TeP<sub>2</sub>O<sub>6</sub>F<sub>2</sub> (space group P-3); HSE06+D3; unit-cell volume (11 atoms): 160.3 Å³; volume per atom: 14.57 Å³
ZrNiSn half-Heusler; HSEsol; unit-cell volume: 220.8 Å³; number of atoms in the cell: 12; volume per atom: 18.40 Å³
Sr<sub>3</sub>Zn<sub>3</sub>In (space group Cmcm); r2SCAN; unit-cell volume: 797.7 Å³; number of atoms in the cell: 28; volume per atom: 28.49 Å³
Li<sub>2</sub>Co<sub>2</sub>Rh<sub>2</sub>Ga<sub>5</sub> (space group Cmcm); PBEsol; unit-cell volume: 562.3 Å³; number of formula units Z: 4